GaSb (100)/BaZnOS (010) heterojunction by r2SCAN+rVV10 with HSE06 band edges -> valence offset (film less substrate) 2.87 eV, conduction offset (film less substrate) 0.10 eV